Simulation summary

| Formula | Symmetry | System | Method | Remark | Result |
|---|---|---|---|---|---|
| 1T-ZrTe₂ | P3̄m1 | - | SCAN | - | density of states N(E) averaged over approximately EF ± 0.4 eV 0.272 states/eV per atom |
| Sr₂PtZn₆ | P3̄m1 | - | DFT-r2SCAN | - | volume 19.6 Å3/atom |
| orthorhombic AlInN₂ (010) [wurtzite (10-10)]/hafnium oxide (010) (Pbca) stack | - | - | r²SCAN+rVV10 with HSE06 band edges | - | VBO (AlInN₂ relative to HfO₂) 1.91 eV; CBO (AlInN₂ relative to HfO₂) -1.58 eV |
| Mn2P3 | C2/m | - | r²SCAN with spin–orbit coupling | - | MAE per unit volume 0.19 MJ/m³; E_MCA 0.041 meV per magnetic atom |
| Ge13Te10S3 | R3 | - | r²SCAN+rVV10 | - | volume 26.0 Å3/atom |
| K₃Na₂LiTeO₆ | Cc | - | DFT-HSE06 | - | ε∞ 2.70; optical index n 1.64; optical anisotropy Δn 0.028; R (below Eg) 0.059; high-frequency polarizability α∞ 16.0 Å³ per formula unit |
| La3PdIn12 | P4/mmm | - | DFT-r2SCAN | - | L* 87; CIELAB a* 0.00; CIELAB b* 5; chroma (C*ab) 5 |
| LiPd₃Ga | Cmcm | - | DFT-r2SCAN | - | average Bader volume per Li atom 2.9 Å^3; average Bader volume per Pd atom 17.9 Å^3; average Bader volume per Ga atom 12.1 Å^3 |
| Nb5V | C2/m | - | PBEsol+DMFT | - | highest long-lived on-site d-electron moment in the paramagnetic (PM) phase 0.560 μ_B; highest instantaneous on-site magnetic moment of the d electrons 1.961 μ_B; m*/m_band 1.227 |
| half-Heusler LiMgAs | - | - | DFT-r2SCAN | - | static dielectric constant 11.3 |
| NiIn₃O₆ | Ibca | - | r²SCAN+U | - | density 6.79 g/cm^3; energy above the convex hull of competing phases 78 meV/atom |
| Pt₂Pd₇ | P3̄1m | neutral vacant palladium site (next to 10 Pd and 2 Pt), 27 atoms/cell | DFT-PBEsol | - | density of states N(E) averaged over approximately EF ± 0.4 eV 1.608 states/eV per atom |
| ordered Mg₂.₅Zn₀.₅Pd | Pbam | - | DFT-r2SCAN | - | DOS(EF) 0.30 per eV per atom |
| Y₂CF | P2/m | - | DFT-r2SCAN | - | fractional change in magnetic moment per fractional change in volume 0.14; bulk modulus B 95.5 GPa |
| TlCdClF₂ | P4mm | - | r²SCAN+rVV10 shifted to the HSE06 gap | - | optical absorption edge at 1 μm⁻¹ (direct transitions only) 4.56 eV; calculated absorption onset energy minus bandgap 0.90 eV; optical absorption edge at 10 μm⁻¹ (direct transitions only) 5.04 eV; absorption coefficient at 589 nm from direct transitions 0.00 per μm; photovoltaic efficiency limit of a 0.5 μm film from direct optical transitions 0.0 % |
| CsNaPuBr₆ | P3̄1c | - | r²SCAN+rVV10 | - | calculated smallest direct gap 1.08 eV; bandgap calculated with spin–orbit coupling (SOC) 1.13 eV |
| GeS2 | P-3c1 | - | vdW-DF-cx | - | sliding barrier ΔE_slide 0.26 meV Å⁻²; sliding barrier ΔE_slide (larger value if there are two inequivalent gaps) 0.26 meV Å⁻² |
| TaPd₅Au₂ | I4/mmm | - | DFT-r2SCAN | - | modulus of elasticity in shear 57.1 GPa; tensile modulus 155 GPa; Poisson's ratio (μ) 0.36; density 14.6 g/cm^3; bulk modulus B 184 GPa; Ranganathan–Ostoja-Starzewski anisotropy index 0.34 |
| cubic cadmium sulfide (100) covered by orthorhombic hafnium disilicide (010) | - | - | r²SCAN+rVV10 | this method failed a lab check: work of separation | ideal work of separation 2.10 J/m^2 |
| RbDy₂Ag₃Te₅ | Cmcm | - | DFT-HSE06 | 4f levels left out | calculated E_gap 1.56 eV |
| AgCuRhO₄ | Imma | - | DFT-r2SCAN | - | m(Ag) 0.12 μ_B; m(Cu) -0.20 μ_B; m(Rh) 0.48 μ_B |
| TaNbMo₂C₂ | P3m1 | - | DFT-PBEsol | - | density of states N(E) averaged over approximately EF ± 0.4 eV 0.372 states/eV per atom |
| Sr₃SbP | P2₁/c | - | r²SCAN+rVV10 | - | effective mass of electrons 0.31 m₀ |
| SnCdSeTe | Pmn2₁ | - | DFT (LDA) | - | density of states N(E) averaged over approximately EF ± 0.2 eV 0.295 states/eV per atom |